Calculated properties

r2SCAN linear response, Monte Carlo run on NiSbV [#216], transition: Curie finished: Curie temperature by linear response = 708 K